Simulation summary

hexagonal KNaBeH4 [P63] | DFT-r2SCAN | energy above hull 29 meV/atom | cohesive energy 2.47 eV/atom | density 1.28 g/cm³